Simulation summary

BaI2 (P-62m) by PBE+D3(BJ) -> unit cell volume (Z = 3) 368.7 Å³
Li2SiWO6 (P4/m) by DFT (r2SCAN) -> unit cell volume (Z = 1) 94.37 Å³, volume per atom 9.437 Å³
tetragonal BaLaCuO$_{4}$ (I4mm) by r2SCAN+D4 -> unit cell volume (Z = 2) 194.7 Å³, volume per atom 13.91 Å³
WMoPt4 (P4/mmm) by DFT-PBEsol -> unit cell volume 90.22 Å³, number of formula units Z 1